DFT results

r²SCAN + SOC predicts that holes in AgMgInSe3 [Cm] (remark: The undoped crystal's own electrons and holes change the coefficient by 10 μV/K or more up to 10¹⁸ per cm³ at 600 K and up to 10¹⁹ at 900 K, and the second set's often at heavier doping and lower temperature too. Those values hang on the gap, and on giving electrons and holes the same relaxation time. r2SCAN usually makes a gap too narrow. HSE06 gives these bands a gap of 1.21 eV) has a Seebeck coefficient α for a doping density of 1e+18/cm³ at 300 K of 588 uV/K, a Seebeck coefficient α for a doping density of 1e+19/cm³ at 300 K of 389 uV/K, a Seebeck coefficient α for a doping density of 1e+20/cm³ at 300 K of 194 uV/K and a Seebeck coefficient α for a doping density of 1e+21/cm³ at 300 K of 42 uV/K.